crystal; symmetry; functional; splitting of the top two valence bands [eV]
ordered Zr0.5Ti0.5IrAs; #6; r²SCAN; 0.00
TiGeO4; #119; r²SCAN; 0.29